Computed values

Compound; Space group; Functional; Result
Zr4Zn2In5; P2/m; r²SCAN; "modulus of elasticity in shear 59 GPa; Young's modulus E 147 GPa"
Sc2TiSnN; P4/mmm; r²SCAN; "imaginary part of the dielectric constant due to interband transitions at 3 eV 12; imaginary part of the dielectric constant due to interband transitions at 5 eV 9.9"